Crystal, Space group, System, Method, Remark, Enthalpy of formation [eV atom⁻¹], measured
TiIr5, F-43m, -, vdW-DF-cx, doubtful: it includes the strain energy of another functional's geometry, 0.15, -
Pr4Th6H6Se15, P-6, -, r²SCAN, -, -1.81, -
MnPdTiSe4, Cm, -, r²SCAN, -, -0.85, -
Ca2ScBiO6, P21/c, -, HSE, -, -2.50, -
YNiAl2, Cmcm, -, "PET-OMATPES (a learned potential that was trained on r²SCAN), at its own relaxed structure and not DFT's", -, -0.68, -
FeBr2, P-3m1, -, r²SCAN+D4, -, -0.72, formation enthalpy = -249.8 kJ/mol (298 K)
CdCl2-type CoCl2, -, -, r²SCAN, -, -1.02, "formation enthalpy = -325.5 kJ/mol (hexagonal, 298 K)"
KSrYCl6, P-31c, -, r²SCAN+rVV10, -, -2.67, -
KAu4In2, I4/mcm, -, r²SCAN, -, -0.34, -
Ti3TaN5, Cmmm, -, r²SCAN, -, -1.59, -
HfTiZr2Ta4Ge4, P4mm, 1 + 1 superlattice, GGA-PBEsol, -, -0.63, -
TaNbGaB, P-3m1, -, r²SCAN, -, -0.54, -
Sc3Mg2Ir, Cmmm, -, r²SCAN, -, -0.44, -
BeF2, Cmc21, -, r²SCAN+rVV10, -, -3.48, BeF2 (phase not stated): formation enthalpy = -1027 kJ/mol (298 K)
Cd2Zn3S3Se2, R3m, -, HSE, doubtful: it includes the strain energy of another functional's geometry, -0.79, -
BaSr3Pt5, Pmc21, -, r²SCAN, -, -0.82, -
Ag3InGa2S6, C2/m, -, r²SCAN, -, -0.51, -
Ba2Ca6Ir, Fm-3m, -, r²SCAN, -, -0.14, -
C26H36N2O10Zn, C2, -, r²SCAN+rVV10, -, -0.39, -
RbZnCrCl6, P312, -, r²SCAN+U+rVV10, -, -1.58, -
CuAsSeTe, R-3m, -, PET-OMat-S+D3(BJ) (machine-learned potential), -, 0.01, -
RbPuCl5, C2/c, -, r²SCAN+rVV10, -, -2.19, -
Zr3Cu4Zn4, C2/m, -, r²SCAN, -, -0.20, -
LaCu2As2, P4/nmm, -, r²SCAN, -, -0.75, -
Ba2Sb, Cmcm, -, r²SCAN+rVV10, -, -1.06, -
Mg2Zn2STe3, Pm, -, r²SCAN, -, -0.83, -
Ca2PdIrIn, Pmmn, Pmmn order with 0% unlike pairs, BEEF-vdW, doubtful: it includes the strain energy of another functional's geometry, -0.58, -
NbNiSi, P4/nmm, -, vdW-DF-cx, doubtful: it includes the strain energy of another functional's geometry, -0.71, -
LuMnGe2, Cmmm, -, r²SCAN, -, -0.55, -
NbIn, R-3m, -, r²SCAN, -, 0.20, -
LaCuGa2, Cmcm, -, r²SCAN, -, -0.51, -
C2N2S, Cmce, -, GGA-PBEsol, doubtful: it includes the strain energy of another functional's geometry, 0.65, -